Calculated properties

| Compound | Space group | System | Functional | Cubic forces at classical thermal displacements percent of harmonic | Four phonon percent of heat carrying phonons scattering | Tunnelling percent of conductivity |
|---|---|---|---|---|---|---|
| AlSiP | P3m1 | at T = 600 K | DFT (r2SCAN) | 21 | 15 | 1 |